First-principles data

At the hybrid DFT (HSE06) level, trigonal Fr3Cm(PO4)2 (No. 164) shows a calculated band gap of 5.59 eV.